Computed values

With r²SCAN, we obtain for Y4TiO4Se4 in C2/m, #12 (remark: has imaginary modes) an electronic permittivity of 7.72, a refractive index of 2.78, a birefringence of 0.882, a reflectance below the gap of 0.222, an electronic polarisability of 41.0 Å³ per formula unit and a highest polar longitudinal frequency of 640 cm-1.